Computed values

Sr4CoFeN4 (P4/mmm) / r2SCAN / volume of the conventional unit cell (10 atoms) 184.9 Å³
Ta3Pd (Pm-3n) / LDA / volume of the conventional unit cell 132.1 Å³ / number of atoms in the cell 8